Calculated properties

CuCrF6 [#2]; hybrid DFT (HSE06); conventional cell volume: 102.9 Å³; number of atoms in the cell: 8
Cd2Zn4S2TeSe3 [C2]; MACE-MPA-0+D3(BJ) (machine-learned potential); conventional cell volume: 588.0 Å³; number of atoms in the cell: 24; volume per atom: 24.50 Å³
Ta6Fe5Ru [#65]; DFT (r2SCAN); conventional cell volume (24 atoms): 351.4 Å³
2H-ScCuO2 [#194]; MACE-MPA-0 (machine-learned potential); conventional cell volume (Z = 2): 104.5 Å³
Tl2SeO3 [P321]; r2SCAN+rVV10; conventional cell volume: 239.8 Å³; number of formula units Z: 2
Si2GeSn [#25]; DFT (LDA); conventional cell volume: 93.78 Å³; number of formula units Z: 1; volume per atom: 23.45 Å³
Co3Si4 [#12]; hybrid DFT (HSE06); conventional cell volume: 170.3 Å³; number of atoms in the cell: 14
NbS3-I [P-1]; r2SCAN+rVV10; conventional cell volume: 307.4 Å³; number of formula units Z: 4
Ge; DFT (PBEsol); conventional cell volume (8 atoms): 187.5 Å³
YLuO3 [#156]; PET-MAD-S 1.6 (machine-learned potential); conventional cell volume: 65.56 Å³; number of formula units Z: 1
La2O3 [#167]; AM05; conventional cell volume (hexagonal axes): 520.8 Å³; number of formula units Z: 6
CO2-III [#64]; rev-vdW-DF2; conventional cell volume (12 atoms): 178.1 Å³